Computed values

TlVHCl₆ in P1
functional: r2SCAN+U+rVV10
formation energy: -1.06 eV per atom

Y-In-Ga compound Y₅In₂Ga in Pbam
functional: r²SCAN
unscreened Drude plasma frequency ħω_p: 1.78 eV
minimum unscreened ħω_p over polarizations: 1.53 eV
lowest bulk plasmon energy: 12.55 eV
plasmonic figure of merit −ε′/ε″ at 633 nm: 0.25
solar absorptance α_s (opaque): 45 %
daylight transmittance of a 10 nm film: 33 %

Ti₅Ga₂Si (titanium gallium silicide) in I4/mcm
functional: r²SCAN
Θ_CW: 346 K

CsK₆O₂ (cesium potassium oxide) in P3̄1m
functional: r2SCAN+rVV10
Cs magnetic moment: 0.05 μ_B
O magnetic moment: 0.03 μ_B

Sr-Mg-Bi compound Sr₂MgBi₂ in Cmc2₁
functional: r²SCAN
remark: signs depend on the cell's orientation
d33 (SHG): -25.4 pm/V
d32 (SHG): -21.2 pm/V
d31 (SHG): 6.87 pm/V

Zr5C4O in Immm
functional: r²SCAN
atomic volume: 12.9 Å³/atom

BaZnOSe in P3m1, 300 K
functional: r²SCAN
wavenumber below which vibrational modes carry 50% of the heat current: 47 1/cm
wavenumber below which vibrational modes carry 90% of the heat current: 128 1/cm

La-Ru-Cu-Zn compound La₂RuCuZn₄ in Amm2
functional: optB86b-vdW
remark: doubtful: it includes the strain energy of another functional's geometry
formation energy: -0.30 eV per atom

Sr₃AlSb₃ (strontium aluminum antimonide) in Cmce, electrons as charge carriers
functional: HSE06+SOC
peak τ-scaled power factor σS²/τ at 600 K: 14 ×10¹⁰ W/(m K² s)
peak τ-scaled power factor σS²/τ at 900 K: 22 ×10¹⁰ W/(m K² s)

Ti-Cu-Ga compound Ti₃CuGa₂ in Cmmm
functional: r²SCAN
magnetization M: 0.00 μ_B/atom

PrZn₃WN₅ (praseodymium zinc tungsten nitride) in Pna2₁
functional: r²SCAN
remark: 4f moments left out
magnetization M: 0.00 μ_B/atom

Rb2CrBr6 in Fm-3m
functional: r2SCAN+U+rVV10
electronic DOS at the Fermi energy: 0.85 per eV per atom

KV(HPO₃)₂ in Cmc2₁, neutral vacant O site (Va_O), Wyckoff position 8b (0.24, 0.25, 0.7), in the O-rich limit
functional: r2SCAN+U
total magnetic moment change ΔM: 0.0 μ_B

AlAs(110)/Cu₂S(100) stack
functional: r2SCAN+rVV10 with HSE06 band edges
barrier height for holes going from AlAs to Cu₂S: 0.202 eV
barrier height for electrons going from Cu₂S to AlAs: 0.865 eV

C20H10Cl2N2O2 in P-1
functional: r2SCAN+rVV10
shear elastic modulus: 9.8 GPa
tensile modulus: 25.3 GPa
Poisson's ratio ν: 0.28
ρ_calc: 1.79 g/cm3
K: 16.1 GPa
universal elastic anisotropy (A_U): 8.7

TiN(001) coating on corundum-type Ga₂O₃(112̄0)
functional: r2SCAN+rVV10
remark: this method failed its lab check
work of separation: 1.81 J m-2
W_ad (capped at 2γ_metal): 1.81 J m-2
equilibrium contact angle: 89 °

La-Pt-Zn compound La₂Pt₆Zn in P3̄m1
functional: GGA-PBEsol
formation energy: -0.84 eV per atom

Bi₄Ti₃O₁₂ (bismuth titanate) in Cc
functional: r2SCAN shifted to the HSE06 gap
589 nm refractive index for polarization 18° off the c-axis: 2.45
refractive index at 589 nm for light polarized at 18° to a: 2.46
real part of the refractive index for E ∥ b at 589 nm: 2.51
measured: Bi4Ti3O12 (phase not stated): refractive index 2.59 (single crystal)

HfTe₄ (hafnium telluride) in P4/mcc
functional: HSEsol
computed band-gap energy: 0.00 eV

BaMnAlF₇ (barium manganese aluminum fluoride) in C2/c
functional: r2SCAN+U
separation of the two highest valence bands in the VBM spin channel: 0.00 eV
E_VBM − E_VBM(opposite spin): 0.80 eV

C10H2N4O8Pb3 in C2/c
functional: r2SCAN+rVV10
mean Bader charge on lead atoms: 1.45 e
mean Bader charge on carbon atoms: 1.07 e
mean Bader charge on oxygen atoms: -1.26 e
mean Bader charge on nitrogen atoms: -1.32 e
mean Bader charge on hydrogen atoms: 0.12 e

AgMnIrCl₆ (silver manganese iridium chloride) in P3̄1c
functional: HSE06
magnitude of the largest Mn magnetic moment within atomic spheres: 4.50 μ_B

YTiB₄ (yttrium titanium boride) in P6/mmm
functional: r²SCAN
magnetization M: 0.00 μ_B/atom

M-yttrium niobate, As-for-Nb substitution (As_Nb), 1 out of 4
functional: HSE06
a: 7.293 Å
b lattice parameter: 11.04 Å
c lattice constant: 5.154 Å
mean dopant–neighbour distance over the 4 closest atoms: 1.704 Å
per-atom volume change ΔV/V_0: -0.296 %